Computed values

Compound, Symmetry, Case, Functional, Result
(010) AlGaS3 surface, Cc, GaS (out of AlGaS3) termination above AlS2 (out of AlGaS3) and AlGaS3, r²SCAN, outer atoms move out from slab middle (Ga) -0.68 Å; outer atoms move out from slab middle (S) 0.08 Å
Cd5MgSe6, C222, -, GGA-PBEsol, lowest optical phonon at the zone centre (negative if imaginary) 40.32 cm⁻¹
Zn2PdTi3, Pmmm, -, r²SCAN, quadrupole coupling size (Zn) 14.2 MHz; highest NQR line (Zn) 4.26 MHz
Zr3SiC, Pm-3m, -, GGA-PBEsol, lowest optical phonon at the zone centre (negative if imaginary) 67.54 cm⁻¹